DFT results

MgCuAs [P4/nmm]
functional: r2SCAN+SOC
remark: The undoped crystal's own electrons and holes change the coefficient by 10 μV/K or more up to 10¹⁹ per cm³ at 300 K, up to 10²⁰ at 600 K and up to 10²⁰ at 900 K, and the second set's often at heavier doping and lower temperature too. Those values hang on the gap, and on giving electrons and holes the same relaxation time. r2SCAN usually makes a gap too narrow. HSE06 gives these bands a gap of 0.16 eV
undoped Seebeck coefficient (300 K): 95 μV/K
undoped Seebeck coefficient (600 K): 70 μV/K
undoped Seebeck coefficient (900 K): 50 μV/K

Ca<sub>6</sub>GaN<sub>5</sub> [P6<sub>3</sub>/mcm]
functional: r2SCAN+SOC
remark: The undoped crystal's own electrons and holes change the coefficient by 10 μV/K or more up to 10¹⁹ per cm³ at 900 K, and the second set's often at heavier doping and lower temperature too. Those values, of which some even have their sign reversed, hang on the gap, and on giving electrons and holes the same relaxation time. r2SCAN usually makes a gap too narrow
undoped Seebeck coefficient (600 K): -833 μV/K
undoped Seebeck coefficient (900 K): -572 μV/K

AuLi<sub>2</sub>Tl [F-43m]
functional: r2SCAN+SOC
remark: The undoped crystal's own electrons and holes change the coefficient by 10 μV/K or more up to 10²¹ per cm³ at 300 K, up to 10²¹ at 600 K and up to 10²¹ at 900 K, and the second set's often at heavier doping and lower temperature too. Those values, of which some even have their sign reversed, hang on the overlap, and on giving electrons and holes the same relaxation time. r2SCAN can close a real gap. HSE06 gives these bands no gap
undoped Seebeck coefficient (300 K): 0 μV/K
undoped Seebeck coefficient (600 K): -1 μV/K
undoped Seebeck coefficient (900 K): -1 μV/K

CrK<sub>3</sub>MnO<sub>8</sub> [R3m]
functional: r2SCAN+SOC
remark: The undoped crystal's own electrons and holes change the coefficient by 10 μV/K or more up to 10¹⁹ per cm³ at 900 K, and the second set's often at heavier doping and lower temperature too. Those values hang on the gap, and on giving electrons and holes the same relaxation time. r2SCAN usually makes a gap too narrow. HSE06 gives these bands a gap of 2.05 eV
undoped Seebeck coefficient (600 K): 719 μV/K
undoped Seebeck coefficient (900 K): 483 μV/K

Bi3InO7 [C2221]
functional: HSE06+SOC
undoped Seebeck coefficient (c, 300 K): -29 μV/K
undoped Seebeck coefficient (c, 600 K): 84 μV/K
undoped Seebeck coefficient (c, 900 K): 112 μV/K

Ge<sub>4</sub>S<sub>3</sub>Se [P-1]
functional: r2SCAN+SOC
remark: The undoped crystal's own electrons and holes change the coefficient by 10 μV/K or more up to 10¹⁸ per cm³ at 900 K, and the second set's often at heavier doping and lower temperature too. Those values hang on the gap, and on giving electrons and holes the same relaxation time. r2SCAN usually makes a gap too narrow. HSE06 gives these bands a gap of 1.60 eV
undoped Seebeck coefficient (best conducting, 600 K): -593 μV/K
undoped Seebeck coefficient (best conducting, 900 K): -427 μV/K
undoped Seebeck coefficient (second, 600 K): -614 μV/K
undoped Seebeck coefficient (second, 900 K): -450 μV/K
undoped Seebeck coefficient (third, 600 K): -388 μV/K
undoped Seebeck coefficient (third, 900 K): -166 μV/K

BaNi<sub>2</sub>S<sub>4</sub> [P2<sub>1</sub>/m]
functional: r2SCAN+SOC
remark: The undoped crystal's own electrons and holes change the coefficient by 10 μV/K or more up to 10¹⁸ per cm³ at 600 K and up to 10²⁰ at 900 K, and the second set's often at heavier doping and lower temperature too. Those values, of which some even have their sign reversed, hang on the gap, and on giving electrons and holes the same relaxation time. r2SCAN usually makes a gap too narrow. HSE06 gives these bands a gap of 1.95 eV
undoped Seebeck coefficient (best conducting, 600 K): -526 μV/K
undoped Seebeck coefficient (best conducting, 900 K): -415 μV/K
undoped Seebeck coefficient (second, 600 K): -453 μV/K
undoped Seebeck coefficient (second, 900 K): -376 μV/K
undoped Seebeck coefficient (third, 600 K): 106 μV/K
undoped Seebeck coefficient (third, 900 K): -15 μV/K

BiInSe3 [Cmc21]
functional: HSE06+SOC
undoped Seebeck coefficient (a, 600 K): -345 μV/K
undoped Seebeck coefficient (a, 900 K): -208 μV/K
undoped Seebeck coefficient (b, 600 K): -632 μV/K
undoped Seebeck coefficient (b, 900 K): -407 μV/K
undoped Seebeck coefficient (c, 900 K): -164 μV/K

CuGeSiP3 [Cm]
functional: r2SCAN+SOC
remark: The undoped crystal's own electrons and holes change the coefficient by 10 μV/K or more up to 10²⁰ per cm³ at 300 K, up to 10²⁰ at 600 K and up to 10²⁰ at 900 K, and the second set's often at heavier doping and lower temperature too. Those values, of which some even have their sign reversed, hang on the overlap, and on giving electrons and holes the same relaxation time. r2SCAN can close a real gap. HSE06 gives these bands a gap of 0.37 eV
undoped Seebeck coefficient (300 K): -13 μV/K
undoped Seebeck coefficient (600 K): -27 μV/K
undoped Seebeck coefficient (900 K): -40 μV/K

Au<sub>3</sub>P<sub>11</sub> [Cm]
functional: r2SCAN+SOC
remark: The undoped crystal's own electrons and holes change the coefficient by 10 μV/K or more up to 10¹⁸ per cm³ at 900 K, and the second set's often at heavier doping and lower temperature too. Those values hang on the gap, and on giving electrons and holes the same relaxation time. r2SCAN usually makes a gap too narrow. HSE06 gives these bands a gap of 1.06 eV
undoped Seebeck coefficient (600 K): 166 μV/K
undoped Seebeck coefficient (900 K): 124 μV/K

AgAuIn2O4 [P-6m2]
functional: HSE06+SOC
undoped Seebeck coefficient (600 K): -122 μV/K
undoped Seebeck coefficient (900 K): -84 μV/K

costibite CoSSb [Pmn2<sub>1</sub>]
functional: r2SCAN+SOC
remark: The undoped crystal's own electrons and holes change the coefficient by 10 μV/K or more up to 10²⁰ per cm³ at 300 K, up to 10²⁰ at 600 K and up to 10²⁰ at 900 K, and the second set's often at heavier doping and lower temperature too. Those values, of which some even have their sign reversed, hang on the overlap, and on giving electrons and holes the same relaxation time. r2SCAN can close a real gap. HSE06 gives these bands a gap of 0.58 eV
undoped Seebeck coefficient (a, 300 K): 66 μV/K
undoped Seebeck coefficient (a, 600 K): 64 μV/K
undoped Seebeck coefficient (a, 900 K): 50 μV/K
undoped Seebeck coefficient (b, 300 K): -38 μV/K
undoped Seebeck coefficient (b, 600 K): -85 μV/K
undoped Seebeck coefficient (b, 900 K): -124 μV/K

AsGaGeSe [P3m1]
functional: HSE06+SOC
undoped Seebeck coefficient (a, 600 K): -727 μV/K
undoped Seebeck coefficient (a, 900 K): -523 μV/K
undoped Seebeck coefficient (c, 600 K): 430 μV/K
undoped Seebeck coefficient (c, 900 K): 305 μV/K

verbeekite (PdSe<sub>2</sub>)
functional: HSE06+SOC
undoped Seebeck coefficient (600 K): -244 μV/K
undoped Seebeck coefficient (900 K): -175 μV/K

half-Heusler AgMgSb
functional: HSE06+SOC
undoped Seebeck coefficient (300 K): -1 μV/K
undoped Seebeck coefficient (600 K): -1 μV/K
undoped Seebeck coefficient (900 K): -1 μV/K

Ag<sub>2</sub>HgSSnTe<sub>3</sub> [Cm]
functional: r2SCAN+SOC
remark: The undoped crystal's own electrons and holes change the coefficient by 10 μV/K or more up to 10¹⁸ per cm³ at 300 K, up to 10¹⁹ at 600 K and up to 10²⁰ at 900 K, and the second set's often at heavier doping and lower temperature too. Those values, of which some even have their sign reversed, hang on the gap, and on giving electrons and holes the same relaxation time. r2SCAN usually makes a gap too narrow. HSE06 gives these bands a gap of 0.43 eV
undoped Seebeck coefficient (third, 300 K): -230 μV/K
undoped Seebeck coefficient (third, 600 K): -161 μV/K
undoped Seebeck coefficient (third, 900 K): -134 μV/K

1T-HfS2 [P-3m1]
functional: r2SCAN+SOC
remark: The undoped crystal's own electrons and holes change the coefficient by 10 μV/K or more up to 10¹⁸ per cm³ at 900 K, and the second set's often at heavier doping and lower temperature too. Those values hang on the gap, and on giving electrons and holes the same relaxation time. r2SCAN usually makes a gap too narrow. HSE06 gives these bands a gap of 1.84 eV
undoped Seebeck coefficient (900 K): -125 μV/K

AsMgSbSr<sub>2</sub> [Cmc2<sub>1</sub>]
functional: HSE06+SOC
undoped Seebeck coefficient (a, 900 K): -304 μV/K
undoped Seebeck coefficient (c, 900 K): -390 μV/K

SrAu2GeSe4 [I222]
functional: HSE06+SOC
undoped Seebeck coefficient (600 K): -53 μV/K
undoped Seebeck coefficient (900 K): -28 μV/K

MgSnAsP [Cc]
functional: HSE06+SOC
undoped Seebeck coefficient (best conducting, 900 K): -443 μV/K
undoped Seebeck coefficient (second, 900 K): -603 μV/K
undoped Seebeck coefficient (third, 900 K): -684 μV/K

Cu<sub>3</sub>PSe<sub>4</sub> [I-42m]
functional: HSE06+SOC
undoped Seebeck coefficient (a, 600 K): -206 μV/K
undoped Seebeck coefficient (a, 900 K): -116 μV/K
undoped Seebeck coefficient (c, 600 K): 60 μV/K
undoped Seebeck coefficient (c, 900 K): 135 μV/K

Cu<sub>2</sub>Ga<sub>2</sub>SeTe<sub>3</sub> [C2]
functional: r2SCAN+SOC
remark: The undoped crystal's own electrons and holes change the coefficient by 10 μV/K or more up to 10¹⁹ per cm³ at 900 K, and the second set's often at heavier doping and lower temperature too. Those values hang on the gap, and on giving electrons and holes the same relaxation time. r2SCAN usually makes a gap too narrow. HSE06 gives these bands a gap of 1.19 eV
undoped Seebeck coefficient (third, 300 K): -586 μV/K
undoped Seebeck coefficient (third, 600 K): -271 μV/K
undoped Seebeck coefficient (third, 900 K): -152 μV/K

PtSSn [Pca2<sub>1</sub>]
functional: HSE06+SOC
undoped Seebeck coefficient (a, 600 K): -578 μV/K
undoped Seebeck coefficient (a, 900 K): -353 μV/K
undoped Seebeck coefficient (b, 600 K): 97 μV/K
undoped Seebeck coefficient (b, 900 K): 86 μV/K
undoped Seebeck coefficient (c, 600 K): -522 μV/K
undoped Seebeck coefficient (c, 900 K): -334 μV/K

IrLaO<sub>3</sub> [Pnma]
functional: r2SCAN+SOC
remark: The undoped crystal's own electrons and holes change the coefficient by 10 μV/K or more up to 10¹⁹ per cm³ at 900 K, and the second set's often at heavier doping and lower temperature too. Those values hang on the gap, and on giving electrons and holes the same relaxation time. r2SCAN usually makes a gap too narrow. HSE06 gives these bands a gap of 2.16 eV
undoped Seebeck coefficient (600 K): -120 μV/K
undoped Seebeck coefficient (900 K): -171 μV/K